First-principles data

monoclinic ordered Sc0.25Al0.75N [Cm, monoclinic]
functional: r²SCAN
dE_g/dT due to thermal expansion at 300 K: -0.05 meV/K
lattice expansion contribution to the zero-point renormalization of the band gap: -45 meV
lattice-expansion term of the band-gap renormalisation at 300 K: -50 meV